First-principles data

Task: estimate the PBE result for a 2D form of Hf3SeS5.
Answer: calculated E_gap 1.17 eV

Task: estimate the PBEsol result for the niobium zirconium titanium nitride NbZr2TiN4 in P4/mmm.
Answer: formation energy -1.70 eV/atom

Task: estimate the r²SCAN+rVV10 result for IrTeI in P3m1.
Answer: V/N 27.9 Å³ per atom

Q: What does PBEsol+DMFT at 600 K with a fixed double counting give for ThMn2AlGe in I4mm (double counting: fixed, kelvin: 600)?
A: The minimum of the magnetic-ion character at the VBM and at the CBM (DMFT, 0 if gapless or if the gap is set by a wide band) is 0.0 %.

Task: estimate the HSE06 result for Ba(IO3)2 in R3.
Answer: calculated minimum direct band gap 4.42 eV

Q: What does r²SCAN give for Mg3NiPd2 in Cmmm?
A: The density is 6.32 g/cm³, the E_hull (compound itself excluded from the hull) is 36 meV/atom, the cohesive energy Ec is 3.49 eV/atom and the N(EF) is 0.43 per eV per atom.

Q: What does full matrix elements in PBEsol, on HSE06's bands give for Hg5As2I4 in I-4 (carriers: electrons)?
A: The electron mobility calculated with full electron–phonon matrix elements is 270 cm²/(V s).

Task: estimate the MS2 result for SnGe in P-3m1.
Answer: DOS near EF (about ±0.2 eV) 0.226 states/eV per atom and average electron speed at the Fermi level 4.727 10⁵ m/s

Task: estimate the MACE-MPA-0 (machine-learned potential) result for TaNbAsP in Pmn21 (2 + 2 superlattice).
Answer: V/N 16.5 Å³ per atom

Q: What does PBE give for the sodium nickel zirconium fluoride NaNiZr2F11 in C2/m?
A: The formation energy is -3.22 eV/atom.

Task: estimate the PBE result for Ti2SiTe2 in R-3m.
Answer: magnetic moment per atom 0.00 μ_B/atom

Task: estimate the PBE result for the nickel tungsten nitride NiWN2 in P-6m2.
Answer: V/N 11.2 Å³ per atom